{"compound": "CdSe2Zn", "space_group": "Pmn21, #31", "method": "B1WC", "remark": "doubtful: the k-mesh, or the interpolation on it, may be too coarse", "reflectance at 589 nm [%]": 22.87, "n(589 nm)": 2.816, "589 nm extinction coefficient": 0.207}
{"compound": "Al5FeNi4", "space_group": "P4/mmm, #123", "method": "DFT-PBEsol", "reflectance at 589 nm [%]": 42.94, "n(589 nm)": 2.182, "589 nm extinction coefficient": 2.274, "n(193 nm)": 1.859, "193 nm extinction coefficient": 2.408}
{"compound": "Au2PdTa", "space_group": "Pmmn, #59", "method": "LAK", "reflectance at 589 nm [%]": 46.12, "n(589 nm)": 3.526, "589 nm extinction coefficient": 2.386, "n(193 nm)": 1.599, "193 nm extinction coefficient": 2.303}